At the r²SCAN+rVV10 level, In2GeSe4 (C2/m) shows a bulk over shear modulus of 2.13, a longitudinal sound speed of 3.79 km/s, a transverse sound speed of 2.04 km/s, a mean sound speed of 2.28 km/s, a Debye temperature of 232 K and a minimum lattice thermal conductivity of 0.51 W/(m K).
According to r²SCAN+rVV10, a film of SrO (100) on TaON (100) has a work of separation of 1.03 J/m², a shortest distance across of 2.51 Å and an interface dipole of -1.69 eV.
At the r2SCAN level, rhombohedral Ca₃Ta₃WN₈ (#166) shows a shear modulus of 137 GPa, a Young's modulus of 332 GPa, a Poisson ratio of 0.21, a density of 8.51 g/cm³, a hydrostatic bulk modulus of 193 GPa and a universal anisotropy index of 0.25.
According to r2SCAN, Y3Pt2Ge4 (C2/m) has an elastic constant (C46) of -7.4 GPa.